Simulation summary

| Formula | Space group | System | Functional | Cleaving energy [J/m²] |
|---|---|---|---|---|
| Hf2S3Se | Pm | sheet, 3 layers | rVV10 | 0.4 |